Computed values

When Sr3BiN (Pm-3m) is calculated with r²SCAN+rVV10, the energy above hull is 0.0 meV/atom, the cohesive energy is 3.75 eV/atom, the density is 5.74 g/cm³ and the formation energy with spin-orbit coupling is -1.094 eV/atom.
When CsWF6 (C2/c, #15) is calculated with r²SCAN+U, the energy above hull is 13 meV/atom and the density is 4.72 g/cm³.
When CuNpCl6 (C2/m, #12) is calculated with r²SCAN+rVV10, the energy above hull is 31 meV/atom, the cohesive energy is 3.75 eV/atom, the density is 4.16 g/cm³ and the formation energy with spin-orbit coupling is -1.634 eV/atom.
When DyPaN2Se (I4mm, #107) is calculated with r2SCAN meta-GGA (remark: 4f levels left out), the energy above hull is 0.0 meV/atom and the density is 9.08 g/cm³.
When SbS6IF6 (P2/c, #13) is calculated with r²SCAN+rVV10, the energy above hull is 7 meV/atom, the cohesive energy is 3.25 eV/atom, the density is 3.20 g/cm³ and the formation energy with spin-orbit coupling is -1.243 eV/atom.
When Fr2LiScF6 (Fm-3m, #225) is calculated with r2SCAN meta-GGA, the energy above hull is 50 meV/atom, the density is 5.93 g/cm³ and the formation energy with spin-orbit coupling is -3.496 eV/atom.
When Li2HgGa2I6 (P-1, #2) is calculated with r²SCAN+rVV10, the energy above hull is 53 meV/atom, the cohesive energy is 2.45 eV/atom, the density is 4.78 g/cm³ and the formation energy with spin-orbit coupling is -0.737 eV/atom.
We ran r2SCAN meta-GGA on NaNd2CuS4 (Cmcm, #63) (remark: 4f levels left out) and found that its energy above hull is 31 meV/atom and its density is 4.43 g/cm³.
We ran r²SCAN+U on ZnNiPt2O6 (Cmmm, #65) and found that its energy above hull is 51 meV/atom, its density is 9.55 g/cm³ and its formation energy with spin-orbit coupling is -1.021 eV/atom.
When NH4TlBr3 (P1, #1) is calculated with r²SCAN+rVV10, the energy above hull is 21 meV/atom, the cohesive energy is 2.94 eV/atom, the density is 4.31 g/cm³ and the formation energy with spin-orbit coupling is -0.604 eV/atom.
When CrTiTaO6 (P42nm, #102) is calculated with r²SCAN+U, the energy above hull is 0.0 meV/atom, the density is 6.48 g/cm³ and the formation energy with spin-orbit coupling is -3.016 eV/atom.
We ran r²SCAN+rVV10 on Li2PtBr6 (P-31m) and found that its energy above hull is 0.0 meV/atom, its cohesive energy is 3.02 eV/atom, its density is 4.98 g/cm³ and its formation energy with spin-orbit coupling is -0.984 eV/atom.
We ran r²SCAN+rVV10 on SnCl4·3H2O (P21/c, #14) and found that its energy above hull is 0.0 meV/atom, its cohesive energy is 3.40 eV/atom, its density is 2.60 g/cm³ and its formation energy with spin-orbit coupling is -1.161 eV/atom.
When CsAgBeF4 (P21/m, #11) is calculated with r2SCAN meta-GGA, the energy above hull is 1 meV/atom, the cohesive energy is 4.30 eV/atom and the density is 4.80 g/cm³.
When Tl2Mn(SO4)2·6H2O (P21/c, #14) is calculated with r²SCAN+U+rVV10, the energy above hull is 0.0 meV/atom, the density is 3.80 g/cm³ and the formation energy with spin-orbit coupling is -1.304 eV/atom. In the lab, it shows a density of 3.685 g/cm³ (Tutton salt (schönite type), single crystal, 293 K).
We ran r²SCAN+rVV10 on C7H9N3O2 (P-1, #2) and found that its energy above hull is 239 meV/atom, its cohesive energy is 4.74 eV/atom and its density is 1.48 g/cm³.
We ran r²SCAN+rVV10 on ordered Rb2CuSb0.5P0.5 (Amm2, #38) and found that its energy above hull is 26 meV/atom, its cohesive energy is 2.63 eV/atom, its density is 4.04 g/cm³ and its formation energy with spin-orbit coupling is -0.393 eV/atom.
When Cs3HgH5 (I4/mcm, #140) is calculated with r2SCAN meta-GGA, the energy above hull is 0.0 meV/atom, the cohesive energy is 1.80 eV/atom, the density is 4.50 g/cm³ and the formation energy with spin-orbit coupling is -0.242 eV/atom.
We ran r2SCAN meta-GGA on PbBi2TeO8 (Cmmm, #65) and found that its energy above hull is 94 meV/atom, its cohesive energy is 3.79 eV/atom, its density is 8.23 g/cm³ and its formation energy with spin-orbit coupling is -0.980 eV/atom.
We ran r2SCAN meta-GGA on Pr(SO4)(OH) (P21/c, #14) (remark: 4f levels left out) and found that its energy above hull is 0.0 meV/atom and its density is 4.49 g/cm³.
We ran r²SCAN+U on Co3NbO8 (P1, #1) and found that its energy above hull is 164 meV/atom and its density is 5.29 g/cm³.
When LiVHP3O10 (P2/c, #13) is calculated with r²SCAN+U, the energy above hull is 46 meV/atom and the density is 2.42 g/cm³.
We ran r²SCAN+rVV10 on FrNa2BS3 (Pmmn, #59) and found that its energy above hull is 0.0 meV/atom, its density is 3.60 g/cm³ and its formation energy with spin-orbit coupling is -1.167 eV/atom.
When AgPtPS2 (Cmc21, #36) is calculated with r2SCAN meta-GGA, the energy above hull is 10 meV/atom, the cohesive energy is 4.01 eV/atom, the density is 7.19 g/cm³ and the formation energy with spin-orbit coupling is -0.438 eV/atom.